Calculated properties

| compound | symmetry | system | method | result |
|---|---|---|---|---|
| SrGe₂O₅ | No. 15 | (1 1 0) slab, top layer O, then Sr | r²SCAN | occupied surface-state level above the bulk VBM 1.05 eV; directionally averaged tensile surface stress 2.3 N/m |
| Ti₃Pb₂O₈ | No. 12 | p-type conduction | HSE06+SOC | thermopower at 600 K for a doping level of 1e+18 cm⁻³ 548 uV/K; thermopower at 600 K for a doping level of 1e+19 cm⁻³ 351 uV/K; thermopower at 600 K for a doping level of 1e+20 cm⁻³ 168 uV/K; thermopower at 600 K for a doping level of 1e+21 cm⁻³ 50 uV/K |
| LaCaS₂ | No. 123 | - | r²SCAN | C11 128 GPa; C12 68.9 GPa; C13 24.3 GPa; C33 167 GPa; C44 30.6 GPa; C66 75.7 GPa |
| Mn3Sc3S8 | C2/m | - | r²SCAN | magnetic moment 0.0 μ_B/atom |
| Pt₂Pd₅Ta | No. 55 | - | r²SCAN | real part of the relative permittivity at 633 nm -8.0; ε″(633 nm) 33 |
| SrMg2Pt2 | I4/mmm | - | r²SCAN | incompressibility 76 GPa |
| A15 PtMo₃ | - | - | PBEsol+DMFT | largest long-lived d-shell local moment in the paramagnetic state 0.136 μ_B; largest unscreened (instantaneous) d-shell local moment 1.781 μ_B; QP mass enhancement 1.125 |
| Zn₂CaRb₂SeS₃ | No. 8 | - | r²SCAN | Hill shear modulus 19.20 GPa; isotropic Young's modulus in the Voigt–Reuss–Hill (VRH) scheme 47.98 GPa; ΔH_mix relative to Rb₂CaZn₂Se₄ (C2/m) and Rb₂CaZn₂S₄ (C2/m) -1.024 meV atom⁻¹; Poisson's ratio (Voigt–Reuss–Hill average) 0.249; speed of sound (longitudinal, polycrystalline) 3.949 km/s; S-wave velocity of the polycrystalline material 2.281 km/s |